Simulation summary

PBE gives FeSi-type PdGa a shear modulus G of 51 GPa and an elastic modulus (E) of 135 GPa.
PET-OMat-S (machine-learned potential) gives VCoSi (F-43m) a bulk modulus B_0 of 190 GPa.